According to HSE06 hybrid DFT, Ge$_{\mathrm{Si}}$ in amorphous Zr$_{16.67}$Si$_{16.67}$O$_{66.67}$ (at.%) (remark: this method missed its lab check; a learned potential made the glass; often inside a band) has a standard deviation over sites of the vertical level above valence band (charge -1 to -2) of 0.51 eV.
At the HSE06 hybrid DFT level, Co$_{\mathrm{i}}$ in amorphous Al$_{25}$Hf$_{12.5}$O$_{62.5}$ (at.%) (remark: this method missed its lab check; a learned potential made the glass; often inside a band) shows a standard deviation over sites of the vertical level above valence band (charge +2 to +3) of 0.25 eV.
According to HSE06 hybrid DFT, interstitial Fe in amorphous ZrO2 (remark: this method missed its lab check; a learned potential made the glass; only 2 of 6 sites gave a value) has a standard deviation over sites of the vertical level above valence band (charge +3 to +4) of 0.16 eV.